First-principles data

r2SCAN gives orthorhombic InGa₂P₃ (Pmm2, no. 25) a unit cell volume (Z = 2) of 263.8 Å³.
PBE predicts that rhombohedral RuIrSi₄ (R3̄m, no. 166) has a cell volume V (hexagonal axes) of 278.1 Å³ and a number of atoms in the cell of 18.
PBE predicts that TmPt2In (Fm-3m) has a conventional cell volume (Z = 4) of 307.8 Å³.
r2SCANh predicts that TiB4O2N4 (P-1) has a volume of the conventional unit cell of 683.8 Å³, a number of formula units Z of 6 and a volume per atom of 10.36 Å³.